Computed values

compound, method, remark, κ_AF at room temperature [W m-1 K-1], D_th at room temperature [mm²/s]
melt-quenched amorphous (ZrO2)0.864(Ta2O5)0.136, r2SCAN+rVV10, a learned potential made the glass; this method failed its lab check; its conductivities tend to be low, 0.943, 0.382